DFT results

Formula & Space group & System & Method & Formation energy with Fermi level in mid gap [eV] \\
\hline
HgCdTeSe & R3m & Sm on Hg's site, in the growth that favours it most & r2SCAN+rVV10 with HSE06 band edges & 1.59 \\
wurtzite InSb & P63mc & Mg on In's site, in the growth that favours it most & r2SCAN+rVV10 with HSE06 band edges & 0.34 \\